Calculations on F_i in Y(CN2)F (#11) with r2SCAN with HSE06 band edges (remark: further charges may be stable) yield a PL FWHM (300 K, electron capture, initial charge 0) of 0.81 eV.
With r2SCAN with HSE06 band edges, we obtain for Sr_Ag in AgCuAl2S4 (#121) (at the chemical potential limit most favorable to the defect) a defect formation energy ΔHD,q (q = +1, EF = EV) of 1.15 eV, a defect formation energy ΔHD,q (q = 0, EF = EV) of 3.67 eV and a defect formation energy ΔHD,q (q = -1, EF = EV) of 6.58 eV.
Calculations on cubic CdS(110) on top of BAs(110) with r2SCAN+rVV10 yield a W_sep of 0.849 J/m^2, a minimum interfacial distance of 1.92 Å and an interface dipole of -0.502 eV.
With hybrid DFT (HSE06), we obtain for NaTi2Ge2NOF18 (#4) a calculated bandgap energy of 5.64 eV.
Calculations on BaInSb (#62) with r2SCAN+rVV10 yield a bulk modulus B0 of 33 GPa.
Calculations on LuCuSn (#194) with DFT (r2SCAN) yield a 11 component of the elastic stiffness tensor in Voigt notation of 177 GPa, a 12 component of the elastic stiffness tensor in Voigt notation of 80.5 GPa, a 13 component of the elastic stiffness tensor in Voigt notation of 54.6 GPa, a 33 component of the elastic stiffness tensor in Voigt notation of 91.2 GPa and a 44 component of the elastic stiffness tensor in Voigt notation of 58.1 GPa.
Calculations on Ho2C2Te (#15) with DFT (r2SCAN) yield a ρ_calc of 8.11 g/cm^3, a formation energy ΔEcp relative to the most competing phases of -22 meV atom⁻¹ and a N(EF) of 0.19 per eV per atom.
Calculations on O vacancy in pseudowollastonite-type BaGeO3 (C2/c) (site 8f at 0.22 0.41 0.39, in the growth that favours it most) with r2SCAN with HSE06 band edges (remark: further charges may be stable) yield a defect formation energy ΔHD,q (q = +2, EF = EV) of -2.71 eV, a defect formation energy ΔHD,q (q = +1, EF = EV) of -1.58 eV and a defect formation energy ΔHD,q (q = 0, EF = EV) of 0.45 eV.
With r2SCAN with HSE06 band edges, we obtain for P_S in tetragonal chalcocite (Cu2S) (at the chemical potential limit most favorable to the defect) a midgap formation energy of 0.63 eV.
With DFT (r2SCAN), we obtain for Ba2Zn2P2O (C2/m) a 11 component of the elastic stiffness tensor in Voigt notation of 123 GPa, a 12 component of the elastic stiffness tensor in Voigt notation of 23.5 GPa, a 13 component of the elastic stiffness tensor in Voigt notation of 37.3 GPa, a 22 component of the elastic stiffness tensor in Voigt notation of 144 GPa, a 23 component of the elastic stiffness tensor in Voigt notation of 41.3 GPa and a 33 component of the elastic stiffness tensor in Voigt notation of 87.1 GPa.
With DFT (r2SCAN), we obtain for Na2HgCl4 (Cmmm) a V/N of 25.3 Å³/atom.
With revTPSS, we obtain for BeZnSnPbAs4 (#82) (remark: doubtful: it includes the strain energy of another functional's geometry) an E_form of -0.06 eV/atom.